DFT results

α-Zn<sub>3</sub>P<sub>2</sub>, -2.4% [001] uniaxial strain by PBE0@PBE → calculated energy gap 1.51 eV; vs experimental value: unstrained Zn3P2 (P42/nmc): band gap = 1.5 eV (300 K, direct)
WAl<sub>5</sub> (P6<sub>3</sub>22) by r2SCAN + SOC (remark: The undoped crystal's own electrons and holes change the coefficient by 10 μV/K or more up to 10²¹ per cm³ at 300 K, up to 10²¹ at 600 K and up to 10²¹ at 900 K, and the second set's often at heavier doping and lower temperature too. Those values, of which some even have their sign reversed, hang on the overlap, and on giving electrons and holes the same relaxation time. HSE06 gives these bands no gap) → thermoelectric power of the undoped crystal at 300 K -1 uV/K, thermoelectric power of the undoped crystal at 600 K -3 uV/K, thermoelectric power of the undoped crystal at 900 K -5 uV/K
BaAg<sub>2</sub>GeSe<sub>2</sub>S<sub>2</sub> (C2) by r2SCAN+rVV10 → V<sub>zz</sub>(Ge) 1.69 ×10²¹ V/m², asymmetry parameter of the electric field gradient at Ge 0.27, magnitude of the Ge quadrupole coupling constant 8.03 MHz, highest pure quadrupole resonance frequency of germanium 1.33 MHz, V<sub>zz</sub>(Se) 28.7 ×10²¹ V/m², asymmetry parameter of the electric field gradient at Se 0.68
Sc3Pd2Mg (P4/mmm) by DFT (PBEsol) → lowest optical phonon frequency at Γ (imaginary shown as negative) 81.28 1/cm
La<sub>3</sub>PuO<sub>7</sub> (Cmcm) by r2SCAN+U → formation energy per atom -3.65 eV per atom
BN, In hopping between interstitial positions, zinc-blende, singly positive by RPA+ on HSE06's orbitals (remark: this method missed its lab check) → energy barrier for migration in three dimensions 6.62 eV
Li<sub>4</sub>(OH)<sub>3</sub>Cl (P2<sub>1</sub>/m) by r2SCAN meta-GGA → ratio of bulk modulus to shear modulus 2.04, speed of longitudinal sound waves 5.03 km s⁻¹, speed of sound (transverse waves) 2.74 km s⁻¹, Debye-averaged speed of sound 3.06 km s⁻¹, θ<sub>D</sub> 409 K, amorphous limit of the lattice thermal conductivity 1.2 W/m-K
Cd<sub>6</sub>PdO<sub>8</sub> (Fm-3m) by r2SCAN meta-GGA → elastic shear modulus 50 GPa, modulus of elasticity 132 GPa
Zr4InC2Te (P-6m2) by r2SCAN meta-GGA → reflectance at 450 nm 38 %, reflectance at 550 nm 48 %, reflectance at 633 nm 48 %, reflectance at 650 nm 48 %
Li<sub>2</sub>Ti<sub>6</sub>O<sub>13</sub> (C2/m), Li<sub>Ti</sub>, Wyckoff site 4i, x = 0.23, y = 0, z = 0.77 by r2SCAN with HSE06 band edges → unpaired-spin count for q = +3 2, unpaired-spin count for q = +1 0.00, unpaired-spin count for q = 0 1, unpaired-spin count for q = -1 0.00, unpaired-spin count for q = -3 0.00
MoCrB<sub>2</sub> (I-4m2) by r2SCAN meta-GGA → net spin moment 0.00 μ_B/atom
Ca<sub>5</sub>ZnGa<sub>4</sub> (P4/mmm) by r2SCAN meta-GGA → shortest Ca–Ga distance 3.15 Å, shortest Ca–Zn distance 3.17 Å